When orthorhombic Ba2ZrTiO6 in Pmm2, #25 is calculated with rigid-ion Morse (force field) (remark: doubtful), the unit cell volume is 138.5 Å³ and the number of formula units Z is 1.

We ran r²SCAN+rVV10 on Pb2InTe2Br in Cmcm and found that its unit cell volume (24 atoms) is 785.8 Å³ and its volume per atom is 32.74 Å³.

We ran vdW-DF2 on AuH4WNS4 in I-4 and found that its unit cell volume (Z = 2) is 401.6 Å³.

We ran LAK on B2 nickel monoaluminide in Pm-3m, #221 and found that its unit cell volume is 24.20 Å³ and its number of atoms in the cell is 2.